* In₉Ag₁₇ (space group Cm), Oᵢ: r²SCAN binding energy of one added O atom 1.69 eV, volume that one added O atom takes up 8.8 Å³, change of the cell's net moment with one O atom added 0.00 μB